DFT results

Calculations on Cu2MoSe4 (I-42m) with r²SCAN (remark: signs depend on the cell's orientation) yield a second-order NLO tensor element d$_{14}$ of 72.3 pm/V.
Calculations on Hg substituting for Al (site 1 of 5) in TiAl3 (I4/mmm) (4.17% Hg) with r²SCAN yield a mean density of states in a window of roughly ±0.4 eV centred on E$_{F}$ of 0.392 states/eV per atom.
With r2SCAN+U, we obtain for ErFeO$_{3}$ orthoferrite an average phonon frequency of the Er atoms of 130 1/cm, an average phonon frequency of the Fe atoms of 263 1/cm and an average phonon frequency of the O atoms of 424 1/cm.
Calculations on amorphous germanium-selenium (49 at.% Ge and 51 at.% Se) with r2SCAN+rVV10 (remark: a learned potential made the glass; its conductivities tend to be high) yield a k$_{min}$(300 K) in the Cahill-Pohl model of 0.36 W/m·K, a Cahill-Pohl minimum thermal conductivity at high temperature of 0.37 W/m·K, a compressional wave velocity of 2.79 km s⁻¹ and a shear-wave velocity V$_{S}$ of 1.56 km s⁻¹.
With HSE06 + spin-orbit coupling, we obtain for Al$_{0.125}$In$_{0.875}$P/In$_{0.875}$Ga$_{0.125}$As$_{0.3125}$P$_{0.6875}$, pseudomorphic on InP(110) a conduction band offset E$_{c}$(In0.875Ga0.125As0.3125P0.6875) − E$_{c}$(Al0.125In0.875P) of -0.253 eV, a valence band offset E$_{v}$(Al0.125In0.875P) − E$_{v}$(In0.875Ga0.125As0.3125P0.6875) of -0.216 eV, a computed band gap of Al0.125In0.875P of 1.537 eV and a computed band gap of In$_{0.875}$Ga$_{0.125}$As$_{0.3125}$P$_{0.6875}$ of 1.068 eV.
With PBEsol+SOC, we obtain for Y2TeS (R-3m) a mean density of states in a window of roughly ±0.2 eV centred on E$_{F}$ of 0.364 states/eV per atom.
Calculations on the CdSnSbP (11$\bar{1}$) surface (Cc) (outermost layer half a layer of Sb, subsurface Sn, Sb and Sn, from the bulk band edges) with r2SCAN+rVV10 yield a surface IP of 4.51 eV.
With r2SCAN + spin-orbit coupling, we obtain for YNi4Cd (F-43m) a magnetization due to electron spin of 0.10 T.
With r²SCAN, we obtain for ZrPtAuZn (F$\bar{4}$3m) a second-order elastic constant C$_{11}$ of 177 GPa, a second-order elastic constant C$_{12}$ of 155 GPa and a second-order elastic constant C$_{44}$ of -0.9 GPa.
Calculations on BaPd$_{4}$In$_{6}$ (P$\bar{6}$m2) with r²SCAN yield an unscreened plasma energy of the conduction electrons of 4.89 eV, a minimum unscreened plasma energy over polarizations of 3.94 eV, a lowest bulk plasmon energy of 11.02 eV, a localized surface plasmon resonance quality factor −ε$_{1}$/ε$_{2}$ at 633 nm of 0.90, a solar-weighted absorptance of an optically thick sample of 30 % and a fraction of daylight transmitted by a 10-nm-thick film of 33 %.
Calculations on BaCaZnP$_{2}$ (Cmc2$_{1}$) with optB88-vdW yield a CBM effective mass of 0.31 m₀.
With r2SCAN+rVV10, we obtain for C$_{14}$H$_{13}$NO$_{4}$ (Pc) a CBM effective mass of 10.00 m₀.
Calculations on Sr$_{2}$NF (R$\bar{3}$m) with rev-vdW-DF2 (remark: doubtful: it includes the strain energy of another functional's geometry) yield an E$_{f}$ of -2.01 eV/atom.
Calculations on P63/mmc PtSb(10-10) on F-43m ZnSe(110) with r2SCAN+rVV10 with HSE06 band edges (remark: this method failed a lab check: a barrier's change between two metals on one substrate) yield a Schottky barrier Φ$_{n}$ of 1.25 eV and a Schottky barrier Φ$_{p}$ of 1.09 eV.
With r²SCAN, we obtain for ZrRuRhZn (Pmmm) a second-order elastic constant C$_{44}$ of 97.8 GPa, a second-order elastic constant C$_{55}$ of 96.3 GPa and a second-order elastic constant C$_{66}$ of 87.5 GPa.
With r2SCAN + spin-orbit coupling, we obtain for holes in MgSiAsP (I2$_{1}$2$_{1}$2$_{1}$) a maximum PF/τ at room temperature with a Seebeck coefficient of at least 100 μV/K in magnitude of 21 ×10¹⁰ W/(m K² s).